r2SCAN+rVV10 gives triclinic C13H11CuN3O6 [P-1] a magnetization of 0.037 T.

r2SCAN with HSE06 band edges gives C on Si's site in diamond cubic Si [Fd-3m] (in the growth that favours it most) a midgap formation energy of 2.21 eV.

r2SCAN-L predicts that NpAlGa [P6/mmm] (1 + 1 superlattice) has a density of states N(E) averaged over approximately EF ± 0.4 eV of 1.117 states/eV per atom, a DOS spin polarization near EF of 29.82 % and a maximum site-projected spin moment of 3.751 Bohr magnetons.

r²SCAN gives Ti2MnIr2ZnAl2 [P-4m2] an E_f of -0.75 eV atom⁻¹.

r²SCAN predicts that cubic Hf6Pd7Al16 [Fm-3m] has an E_f of -0.75 eV atom⁻¹.

r²SCAN predicts that tetragonal Sc4RuIr [P4/mmm] has a bulk modulus B of 79 GPa.

r²SCAN gives Sr2Al2Si3 [C2/m] an imaginary part of the dielectric constant due to interband transitions at 3 eV of 16 and an imaginary part of the dielectric constant due to interband transitions at 5 eV of 8.5.

GGA-PBEsol gives Sc2TiN [Immm] (remark: without LO-TO splitting) a top zone-centre optical mode of 563 cm⁻¹.

r²SCAN gives NaLa2(CO3)3F [P-6m2] a calculated energy gap of 4.27 eV.

r²SCAN gives orthorhombic Sr5Mg2In [Pbam] a density of electronic states at εF of 0.77 per eV per atom.

r²SCAN gives hexagonal LaRh6P4 [P-6m2] a L* (CIELAB colour) of 76, a CIELAB a* of 0.00, a color parameter b* of -2 and a CIELAB chroma of 2.

r2SCAN+SOC predicts that cubic VCo [Pm-3m] (uniaxial strain ε = +1.5% along [111]) has a magnetic moment per atom of 0.98 Bohr magnetons per atom.

HSE06+BSE predicts that PdSeO4 [C2/c] has a first bright exciton energy EX of 2.909 eV.

r2SCAN+rVV10 gives trigonal SrLa2Te3 [P-3m1] an electric field gradient (EFG) Vzz at strontium nuclei of -0.24 ×10²¹ V/m², a Sr-site field-gradient asymmetry parameter of 0.00, a size of the Sr NMR quadrupolar coupling CQ of 1.80 MHz, a position of the highest-frequency peak in the strontium NQR spectrum of 0.300 MHz, an electric field gradient (EFG) Vzz at lanthanum nuclei of 0.06 ×10²¹ V/m² and a La-site field-gradient asymmetry parameter of 0.00.

Measurements on InS (orthorhombic, Pnnm) find an electron mass of 0.4 m_e. r2SCAN+rVV10 predicts that orthorhombic InS [Immm] has an effective electron mass in the a direction of 0.25 m₀, an electron effective mass along c of 0.25 m₀ and an electron effective mass along b of 0.58 m₀.

B3PW91 predicts that trirutile ZnTa2O6 (+1.5% (100) biaxial strain, out-of-plane dimension fixed) has a strong-absorption onset (α = 10 μm⁻¹) of 5.089 eV, a spectral reflectance at 589 nm of 13.88 %, a refractive index at 589 nm of 2.188, an imaginary part of the refractive index at 589 nm of 0.000, a refractive index at 193 nm of 2.721 and an imaginary part of the refractive index at 193 nm of 1.435.